First-principles data

| compound | symmetry | functional | reflectivity (450 nm) [%] | reflectivity (550 nm) [%] | reflectivity (633 nm) [%] | reflectivity (650 nm) [%] |
|---|---|---|---|---|---|---|
| rhombohedral ZrAl8C7 | R-3m | DFT (r2SCAN) | 31 | 31 | 30 | 31 |
| orthorhombic CaSnGe | Cmcm | DFT (r2SCAN) | 48 | 60 | 63 | 64 |
| TaCuZn2 | P4mm | DFT (r2SCAN) | 49 | 47 | 44 | 44 |
| rock salt europium sulphide | Fm-3m | r²SCAN+rVV10 | 15 | 14 | 14 | 15 |
| monoclinic Ag8Zn3Al2 | C2/m | DFT (r2SCAN) | 67 | 68 | 71 | 72 |
| orthorhombic Ba3Mg4Zn4 | Immm | DFT (r2SCAN) | 67 | 72 | 68 | 68 |
| La2RhIr4Ge3 | P-4m2 | DFT (r2SCAN) | 44 | 50 | 51 | 53 |
| Ba2Mg4Ge3Si | P-4m2 | DFT (r2SCAN) | 49 | 40 | 34 | 34 |